Computed values

[HSE06] BaCaGe4S10 (space group P1, triclinic): calculated E_gap = 1.77 eV
[HSE06] Ru2ZrSi (ruthenium zirconium silicide) (space group Fm-3m, cubic): calculated E_gap = 0.93 eV
[HSE06] Tl3NbS4 (space group Pnma): calculated E_gap = 2.91 eV; vs experiment: Tl3NbS4 (I-43m): band gap 2.58 eV
[r2SCAN] LiLuNiSn intermetallic (space group F-43m, cubic), biaxially strained by +2% in the (001) plane, cell otherwise fixed: calculated E_gap = 0.39 eV
[r2SCAN] La5P4Sb (space group C2/m): calculated E_gap = 0.00 eV
[HSE06] LaBiGeO5 (space group Pbca): calculated E_gap = 4.84 eV
[HSE06] KTaCl2F4 (space group P42/mcm, tetragonal): calculated E_gap = 5.75 eV
[PBEsol+DMFT] Ti4ZnCoN2 (titanium zinc cobalt nitride) (space group Amm2, orthorhombic), (010) in-plane biaxial strain of -2.4%: calculated E_gap = 0.00 eV
[HSE06] La4NiPd3Zn2 intermetallic (space group Cm, monoclinic): calculated E_gap = 0.00 eV
[HSE06] Sn2AlNbO6 (tin aluminum niobium oxide) (space group Pmm2, orthorhombic): calculated E_gap = 2.06 eV
[rSCAN] Ca2HfTiO6 (calcium hafnium titanium oxide) (space group P4/mcc, tetragonal): calculated E_gap = 3.33 eV
[HSE06] Rb3H6TeO6Cl3 (space group R-3c, rhombohedral): calculated E_gap = 5.25 eV